Calculated properties

| crystal | symmetry | system | functional | remark | result |
|---|---|---|---|---|---|
| SrCo2As2O8 | R-3 | - | r2SCAN+U | - | mean atoms-in-molecules (AIM) basin volume for Sr 18.0 Å³; mean atoms-in-molecules (AIM) basin volume for Co 8.7 Å³; mean atoms-in-molecules (AIM) basin volume for As 7.7 Å³; mean atoms-in-molecules (AIM) basin volume for O 13.6 Å³ |
| KSbB2O6 | Cc | 300 K | r2SCAN | - | frequency at 50% cumulative lattice thermal conductivity 52 cm⁻¹ |
| barium bismuth oxide Ba3Bi2O6 | I4/mmm | - | r2SCAN | - | shear modulus 32.4 GPa; modulus of elasticity 85.4 GPa; Poisson ratio 0.32; volumetric mass density 7.23 g/cm^3; inverse volume compressibility 77.5 GPa; universal elastic anisotropy index 2.4 |
| PtNO2F6 | Cmmm | pressurized to 3 GPa | TM | - | net magnetic moment μ 0.10 μB/atom |
| high-temperature monoclinic bismuth orthophosphate | - | 600 K | r2SCAN | - | lattice thermal conductivity along the a axis within a single 100 nm grain 1.4 W m-1 K-1; lattice thermal conductivity along the b axis within a single 100 nm grain 1.4 W m-1 K-1; κ_L along c in a single 100 nm grain 1.8 W m-1 K-1 |
| NiSrSeO6 | P312 | - | PBEsol | doubtful | mean clamped-ion dielectric constant 5.997; orientationally averaged refractive index in the long-wavelength limit 2.449 |
| PtIrBaS2O4 | C2 | - | SevenNet-0 (machine-learned potential) | doubtful: the cell and its end members may not have kept one structure | ΔH_mix relative to BaIrPtO6 (P312) and BaIrPtS6 (P312) 111.4 meV per atom |
| calcium lead sulfide Ca4PbS5 | C2/m | - | r2SCAN | - | electron band mass 0.53 m_0 |
| intermetallic Sc2Pd3Ga | P-3m1 | - | r2SCAN | - | principal component of the electric field gradient at the gallium site -1.12 ×10²¹ V/m²; (V_xx − V_yy)/V_zz at the Ga site 0.00; abs(C_Q) for Ga 4.63 MHz; frequency of the uppermost Ga NQR line 2.32 MHz |
| Suzuki phase CdNa6Cl8 | - | Mg_Na | r2SCAN with HSE06 band edges | further charges may be stable | FWHM at 300 K of the luminescence from hole capture by a centre of charge 0 0.71 eV |
| Ag2CaSiSe4 | I222 | - | r2SCAN+rVV10 | - | enthalpy of formation -0.79 eV per atom |
| ordered BeCdSe1.5Te0.5 | C2 | - | PET-MAD-S 1.6+D3(BJ) (machine-learned potential) | - | volume 23.1 Å³/atom |
| yttrium manganese iron phosphide YMnFeP2 | I-4m2 | - | r2SCAN | - | occupied P 3p band center relative to the Fermi level -5.02 eV |
| silver iridium fluoride Ag7IrF12 | P-1 | - | r2SCAN | - | enthalpy of formation -1.31 eV per atom |
| AlAs3O9 | Cc | - | r2SCAN | - | index of refraction (polarization at polar angle 25° from z, azimuth 0° from x) 1.714; refractive index n_b (E ∥ b) 1.726; index of refraction (polarization at polar angle 65° from z, azimuth 180° from x) 1.733 |
| cesium potassium plutonium bromide Cs2KPuBr6 | Fm-3m | - | r2SCAN+U | - | energy above hull (E_hull) 24 meV per atom; volumetric mass density 4.02 g/cm^3 |
| InP4N7 | Pmn21 | - | HSE06 | - | high-frequency dielectric constant ε_∞ 4.72; index of refraction 2.17; birefringence magnitude 0.049; optical reflectivity at photon energies below E_g 0.137; electronic polarizability 18.8 Å³ per formula unit |
| C22H36CoN6O12 | P-1 | - | r2SCAN+rVV10 | - | average Bader charge of N -1.33 e; average Bader charge of H 0.17 e; average Bader charge of Co 1.42 e; average Bader charge of C 0.70 e; average Bader charge of O -1.25 e |
| sodium lanthanum bismuth sulfide Na2LaBiS4 | P2/m | uniaxial strain ∥ [100]: +1.5% | r2SCAN+D4 | - | elastic strain energy 0.850 meV per atom; uniaxial tensile stress (negative in compression) 0.738 GPa |
| cesium rubidium platinum oxide Cs2RbPtO2 | Pnnm | - | r2SCAN+rVV10 | - | magnitude of m_s(Pt) with SOC 0.32 μB; magnitude of m_s(O) with SOC 0.17 μB |
| Sr12Zn6Al | Im-3 | - | r2SCAN | metallic, and in good metals electrons carry most of the heat | Pugh's ductility index (B/G) 1.96; longitudinal sound velocity v_L 3.02 km/s; shear wave velocity 1.66 km/s; average acoustic velocity 1.85 km/s; Debye temperature θ_D 166 K; minimum lattice thermal conductivity 0.32 W m-1 K-1 |
| lanthanum nickel aluminum silicide La2Ni4AlSi | P-3m1 | - | r2SCAN | - | C11 174 GPa; C12 77.4 GPa; C13 68.5 GPa; C33 131 GPa; C44 18.1 GPa; C14 1.2 GPa |
| ν-dysprosium orthoborate | - | 300 K | r2SCAN | - | κ_L along a 3.5 W m-1 K-1; lattice thermal conductivity along the b axis 3.3 W m-1 K-1; κ_lat (c axis) 3.6 W m-1 K-1 |
| Mo (molybdenum) | - | under biaxial strain of -1.5% in the (111) plane | LDA | - | density of states N(E) averaged over approximately E_F ± 0.2 eV 0.626 states/eV per atom; mean carrier speed at the Fermi energy 7.954 10⁵ m/s |